DFT results

DFT-HSE06 predicts that KSnMoF6 (P3) has a sizes of the largest moments within atomic spheres (Mo) of 1.68 μB.
DFT-HSE06 predicts that Ca2LaCu2GaO7 (Ima2) has a sizes of the largest moments within atomic spheres (Cu) of 0.69 μB.
DFT-HSE06 predicts that PbMgMnCl6 (P-31c) has a sizes of the largest moments within atomic spheres (Mn) of 4.49 μB.
DFT-HSE06 gives NaInWF6 (P-31c) a sizes of the largest moments within atomic spheres (W) of 0.95 μB.
DFT-HSE06 gives Cs2U(PO4)2 (P-3m1) a sizes of the largest moments within atomic spheres (U) of 1.69 μB.
DFT-HSE06 gives NiCoPuO6 (P-31c) a sizes of the largest moments within atomic spheres (Ni) of 1.70 μB and a sizes of the largest moments within atomic spheres (Pu) of 1.44 μB.
DFT-HSE06 predicts that KCr3F9 (Amm2) has a sizes of the largest moments within atomic spheres (Cr) of 2.72 μB.
DFT-HSE06 predicts that Ba2UF8 (I4/mmm) has a sizes of the largest moments within atomic spheres (U) of 1.71 μB.
DFT-HSE06 predicts that CdMnV2O7 (C2) has a sizes of the largest moments within atomic spheres (Mn) of 4.21 μB.
DFT-HSE06 predicts that V2SiO4 (Fd-3m) has a sizes of the largest moments within atomic spheres (V) of 2.15 μB.
DFT-HSE06 gives AlVO3 (Pnma) a sizes of the largest moments within atomic spheres (V) of 1.58 μB.
DFT-HSE06 gives TlPuTiCl6 (C2/c) a sizes of the largest moments within atomic spheres (Pu) of 4.75 μB and a sizes of the largest moments within atomic spheres (Ti) of 1.52 μB.
DFT-HSE06 gives BaMgMoF7 (P21/c) a sizes of the largest moments within atomic spheres (Mo) of 1.71 μB.
DFT-HSE06 gives CaFeZrNbO7 (Cc) a sizes of the largest moments within atomic spheres (Fe) of 4.03 μB and a sizes of the largest moments within atomic spheres (O) of 0.17 μB.
DFT-HSE06 predicts that CaLaMo2O8 (I-4) has a sizes of the largest moments within atomic spheres (Mo) of 0.45 μB.
DFT-HSE06 gives Cu6MgOF11 (P1) a sizes of the largest moments within atomic spheres (Cu) of 0.73 μB and a sizes of the largest moments within atomic spheres (O) of 0.27 μB.
DFT-HSE06 predicts that EuCoO3 perovskite has a sizes of the largest moments within atomic spheres (Eu) of 5.90 μB.
DFT-HSE06 predicts that Sc2HI3 (C2/m) has a sizes of the largest moments within atomic spheres (Sc) of 0.27 μB.
DFT-HSE06 predicts that K2TlRuBr6 (P-1) has a sizes of the largest moments within atomic spheres (Ru) of 0.82 μB.
DFT-HSE06 predicts that Tl2Cu(SeO3)2 (C2/m) has a sizes of the largest moments within atomic spheres (Cu) of 0.72 μB.
DFT-HSE06 predicts that Mn3Fe3(PO4)4 (P21) has a sizes of the largest moments within atomic spheres (Mn) of 4.18 μB and a sizes of the largest moments within atomic spheres (Fe) of 3.43 μB.
DFT-HSE06 predicts that BaCoNb2O8 (P-1) has a sizes of the largest moments within atomic spheres (Co) of 0.93 μB.
DFT-HSE06 predicts that Fe3PdP8 (P2/m) has a sizes of the largest moments within atomic spheres (Fe) of 0.80 μB.
DFT-HSE06 predicts that Cr(BF4)F (C2/c) has a sizes of the largest moments within atomic spheres (Cr) of 3.11 μB.
DFT-HSE06 predicts that PbUF6 (Fm-3m) has a sizes of the largest moments within atomic spheres (U) of 1.67 μB.
DFT-HSE06 gives RaPa(PO4)2 (C2/c) a sizes of the largest moments within atomic spheres (Pa) of 0.83 μB.
DFT-HSE06 gives KMn(CO3)F (P-6c2) a sizes of the largest moments within atomic spheres (Mn) of 4.22 μB.
DFT-HSE06 predicts that SnTaV2O8 (Cmmm) has a sizes of the largest moments within atomic spheres (V) of 1.48 μB.
DFT-HSE06 gives In4Ti3Br12 (Cm) a sizes of the largest moments within atomic spheres (Ti) of 1.34 μB.
DFT-HSE06 predicts that alpha-Sr2VO4 (I4/mmm) has a sizes of the largest moments within atomic spheres (V) of 0.77 μB.
DFT-HSE06 gives TlCu(SeO4)(OH) (P21/m) a sizes of the largest moments within atomic spheres (Cu) of 0.77 μB.
DFT-HSE06 gives Ba8Y4CuW3O24 (I4/mmm) a sizes of the largest moments within atomic spheres (Cu) of 0.76 μB.